PdAu2F6 in P-1
functional: r2SCAN+rVV10
elastic modulus c45: -5.8 GPa
elastic modulus c46: -6.8 GPa
elastic modulus c56: 2.7 GPa

BiNiB3O7 in Aem2
functional: r2SCAN+U
elastic modulus c11: 319 GPa
elastic modulus c12: 74.4 GPa
elastic modulus c13: 61.4 GPa
elastic modulus c22: 382 GPa
elastic modulus c23: 95.7 GPa
elastic modulus c33: 301 GPa